When CoIn2O4 [Fd-3m] is calculated with r2SCAN+U, the magnetic moment is 0.00 μB/formula unit.

We ran r2SCAN+U on Na2PbNiF8 [Cmmm] and found that its total spin moment is 0.00 μB per formula unit.